Calculated properties

With r²SCAN, we obtain for Cr2O2(CO3) (C2/c) a magnetic moment of 0.00 Bohr magnetons per atom.
Calculations on K3GaBr4 (Pm-3m) with r2SCAN+rVV10 yield a magnetic moment of 0.00 Bohr magnetons per atom.
Calculations on ZrNiH4 (I41/a) with r2SCAN+rVV10 yield a magnetic moment of 0.00 Bohr magnetons per atom.
Calculations on Fe<sub>3</sub>Ir<sub>2</sub> (#166) with r²SCAN yield a magnetic moment of 0.63 Bohr magnetons per atom.
Calculations on Ba<sub>2</sub>SrIn<sub>2</sub>O<sub>6</sub> (#139) with r2SCAN+rVV10 yield a magnetic moment of 0.00 Bohr magnetons per atom.
Calculations on K<sub>2</sub>SiTe<sub>4</sub> (#2) with r2SCAN+rVV10 yield a magnetic moment of 0.00 Bohr magnetons per atom.
Calculations on Na<sub>2</sub>Ca<sub>3</sub>Si<sub>3</sub>O<sub>10</sub> (#15) with r²SCAN yield a magnetic moment of 0.00 Bohr magnetons per atom.
Calculations on SrPtCd (#189) with LDA yield a magnetic moment of 0.00 Bohr magnetons per atom.
Calculations on Ba<sub>3</sub>Ga<sub>3</sub>Al<sub>2</sub>Si (#187) with r²SCAN yield a magnetic moment of 0.00 Bohr magnetons per atom.
Calculations on Na<sub>2</sub>S (#189) with GGA-PBE yield a magnetic moment of 0.00 Bohr magnetons per atom.
Calculations on InNbS2 (P-6m2) with GGA-PBEsol yield a magnetic moment of 0.00 Bohr magnetons per atom.
Calculations on CuInCl<sub>2</sub> (#119) with r²SCAN yield a magnetic moment of 0.00 Bohr magnetons per atom.
Calculations on Na<sub>2</sub>HoScO<sub>4</sub> (#166) with optB86b-vdW (remark: 4f moments left out) yield a magnetic moment of 0.00 Bohr magnetons per atom.
With r2SCAN+rVV10, we obtain for Y<sub>6</sub>PtI<sub>10</sub> (#2) a magnetic moment of 0.00 Bohr magnetons per atom.
Calculations on BaNiO2 (Fdd2) with r2SCAN+U yield a magnetic moment of 0.00 Bohr magnetons per atom.
Calculations on Ni<sub>3</sub>ZnAl<sub>2</sub> (#164) with GGA-PBE yield a magnetic moment of 0.00 Bohr magnetons per atom.
With GGA-PBE, we obtain for Cs4MgBiP (#160) a magnetic moment of 0.00 Bohr magnetons per atom.
Calculations on RbCuTe (P63/mmc) with r2SCAN+rVV10 yield a magnetic moment of 0.00 Bohr magnetons per atom.
With r²SCAN, we obtain for LiInBr2 (I-42d) a magnetic moment of 0.00 Bohr magnetons per atom.
With GGA-PBEsol, we obtain for Sr<sub>6</sub>CaH<sub>12</sub>Br<sub>2</sub> (#174) a magnetic moment of 0.00 Bohr magnetons per atom.
With HSE, we obtain for Li<sub>2</sub>BeO<sub>2</sub> (#45) a magnetic moment of 0.00 Bohr magnetons per atom.
Calculations on Na<sub>2</sub>Mn<sub>3</sub>Cl<sub>8</sub> (#166) with r2SCAN+U (remark: the magnetic order is undecided) yield a magnetic moment of 0.00 Bohr magnetons per atom.
Calculations on Cs<sub>2</sub>BeMn<sub>2</sub>Se<sub>4</sub> (#134) with r²SCAN yield a magnetic moment of 0.00 Bohr magnetons per atom.
With r²SCAN, we obtain for RbMoO<sub>3</sub>F (#1) a magnetic moment of 0.00 Bohr magnetons per atom.